First-principles data

monoclinic In$_2$SbGaAlAs$_5$ (Cm) by PBEsol → mean interatomic distance between indium and its 4 nearest neighbouring atoms 2.640 Å, mean interatomic distance between antimony and its 4 nearest neighbouring atoms 2.770 Å
tetragonal CrCuAl$_2$ (P4/mmm) by r2SCAN → optical absorption per unit volume of a small spherical particle in water between 400 and 700 nm 12 μm²/μm³, optical absorption per unit volume of a small spherical particle in water between 700 and 1350 nm 4.5 μm²/μm³
MgMoF6 (C2/m) by r2SCAN+U+rVV10 → electron effective mass m$_e$* along the a direction 12 m_0
orthorhombic SrZn$_2$Bi$_2$ (Fmmm) by r2SCAN+rVV10 → unscreened plasma frequency 5.98 eV, √⟨v_F²⟩ 12.4 ×10⁵ m/s, ρλ 18.5 ×10⁻¹⁶ Ω m², lowest Drude plasma frequency 1.48 eV, maximum Drude plasma frequency 7.28 eV, best-axis ρλ 12.8 ×10⁻¹⁶ Ω m²
trigonal InGa$_5$P$_6$ (P31m) by GFN1-xTB (tight binding) → shear modulus (VRH average) 37.50 GPa, isotropic Young's modulus in the Voigt–Reuss–Hill (VRH) scheme 95.75 GPa, elastic constant C$_{11}$ 125.9 GPa, elastic constant C$_{12}$ 50.10 GPa, elastic constant C$_{13}$ 35.69 GPa, elastic constant C$_{33}$ 148.7 GPa
monoclinic CsRbAl$_2$S$_4$ (C2), ε_[010] = -3%, uniaxial by HSE06 → calculated band gap 4.50 eV
monoclinic copper(II) phosphate (P2$_1$/c) by r2SCAN+U → net magnetic moment μ 0.08 μB per atom
Hf3Si3N8 (C2) by TASK → directionally averaged hole effective mass (harmonic mean) 2.894 m_0